{"compound": "C5H5FBrN", "space_group": "P21/m", "method": "rVV10", "unit-cell volume [Å³]": 313.5, "number of formula units Z": 2}
{"compound": "orthorhombic HOF", "space_group": "#19", "method": "r2SCAN+D3(BJ)", "remark": "doubtful: two programs disagree under rVV10", "volume of the conventional unit cell (12 atoms) [Å³]": 109.4}
{"compound": "CaZn2O3", "space_group": "I4/mmm", "method": "rigid-ion Morse (force field)", "unit cell volume (Z = 2) [Å³]": 131.7}
{"compound": "rhombohedral CdSnO₃", "space_group": "#155", "method": "GGA-PBEsol", "conventional cell volume (hexagonal axes, Z = 6) [Å³]": 388.9}
{"compound": "monoclinic RbPbAsO₄", "space_group": "#11", "method": "r²SCAN", "cell volume V (Z = 2) [Å³]": 272.9}
{"compound": "tetragonal Mg₇MnO₈", "space_group": "#123", "method": "r²SCAN", "unit-cell volume [Å³]": 151.7, "number of formula units Z": 1, "volume per atom [Å³]": 9.484}
{"compound": "monoclinic WNbS₂Se₂", "space_group": "#8", "method": "r2SCAN+rVV10", "unit-cell volume [Å³]": 240.2, "number of formula units Z": 2}
{"compound": "TaNb3As2P2", "space_group": "Cm", "method": "MACE-MPA-0 (machine-learned potential)", "volume of the unit cell [Å³]": 263.4, "number of atoms in the cell": 16}
{"compound": "orthorhombic BiAsSe", "space_group": "#62", "method": "r2SCAN+rVV10", "unit cell volume [Å³]": 317.0, "number of formula units Z": 4, "volume per atom [Å³]": 26.42}
{"compound": "trigonal Ga₂NAs", "space_group": "#156", "method": "r²SCAN", "volume of the unit cell (4 atoms) [Å³]": 66.94, "volume per atom [Å³]": 16.74}
{"compound": "SnSiO4", "space_group": "Cmmm", "method": "r²SCAN", "volume of the unit cell (12 atoms) [Å³]": 118.2, "volume per atom [Å³]": 9.850}
{"compound": "γ2-Mn5Al8", "space_group": "R3m", "method": "r²SCAN", "cell volume (hexagonal axes) [Å³]": 1129, "number of formula units Z": 6}
{"compound": "trigonal KScS₂", "space_group": "#164", "method": "r²SCAN", "unit cell volume (Z = 1) [Å³]": 93.29}
{"compound": "CoNiGeSi", "space_group": "P21", "method": "GGA-PBE", "cell volume V (8 atoms) [Å³]": 96.73}
{"compound": "gamma-Sn₃N₄", "method": "r2SCAN+rVV10", "cell volume V [Å³]": 733.0, "number of atoms in the cell": 56, "volume per atom [Å³]": 13.09}
{"compound": "LaSc2ZnN", "space_group": "P4/mmm", "method": "PBEsol+U+D3(BJ)", "unit cell volume (5 atoms) [Å³]": 93.80, "volume per atom [Å³]": 18.76}